First-principles data

CoMn3Sc2 [#12] by DFT-r2SCAN => field gradient Vzz (Sc) -1.22 ×10²¹ V/m², field gradient's asymmetry (Sc) 0.76, quadrupole coupling size (Sc) 6.51 MHz, highest NQR line (Sc) 1.31 MHz, field gradient Vzz (Co) -2.34 ×10²¹ V/m², field gradient's asymmetry (Co) 0.24
MgNi2Y2 [#71] by DFT-r2SCAN => width of hyperbolic range 0.00 eV, mean interband ε2 from 800 to 2500 nm 33
CaF5Sb [#14] by DFT-r2SCAN => electron mass (at 6° from the normal to the bc plane) 0.73 m_e, electron mass (at 6° from c) 1.1 m_e, electron mass (along b) 1.2 m_e
Ni12SbSn3 [#123] by DFT-r2SCAN => interband ε2 (0.5 eV) 29, interband ε2 (0.75 eV) 59, interband ε2 (1 eV) 86, interband ε2 (1.25 eV) 60, interband ε2 (1.5 eV) 44, interband ε2 (2 eV) 18
AlMo4Nb2Ti [#166] by SOGGA => density of states within about 0.4 eV of the Fermi level 0.959 states/eV per atom
BiBr6CsNa2 [#146], +2.4% biaxial strain in the (0001) plane by DFT-PBEsol => energy relative to the unstrained cell 2.561 meV/atom, mean in-plane stress, positive in tension 0.475 GPa
Ba2P [#64] by r2SCAN+rVV10 => layer thickness between outermost nuclei 3.43 Å, layer spacing in the crystal 7.85 Å, shortest contact between layers 5.03 Å
TcCl2F2 [Immm] by r2SCAN+rVV10 => mean spins with what they induce (Tc) 2 μB
CoMnRh2 [#123] by DFT-r2SCAN => mean Bader basin volume (Mn) 10.1 Å³, mean Bader basin volume (Co) 10.9 Å³, mean Bader basin volume (Rh) 16.6 Å³
Ta8AlGaGe2 [P422], -2.4% biaxial strain in the (001) plane by HISS+SOC => calculated band gap 0.0 eV
IrMn3Ta2 [#166] by DFT-r2SCAN => nearest neighbours (Mn–Mn) 2.48 Å, nearest neighbours (Mn–Ir) 2.53 Å, nearest neighbours (Ta–Ir) 2.91 Å
Cu2MgSe3SiTe [#8] by DFT-r2SCAN => volume 23 Å³/atom
Ga2Mn3Ni6RuSc6 [#12], (20-1) surface plane by DFT-r2SCAN => surface energy 1.8 J/m2
CrPd14Te [#123] by PBEsol+DMFT => largest lasting moment of a d shell in the paramagnet 4.331 μB, largest instantaneous moment of a d shell 4.416 μB
FrLiMnS2 [#119] by r2SCAN+rVV10 shifted to the HSE06 gap => refractive index at 589 nm (across c) 2.20, refractive index at 589 nm (along c) 2.08
GePb [#156] by DFT-HSE06 => calculated band gap 0.0 eV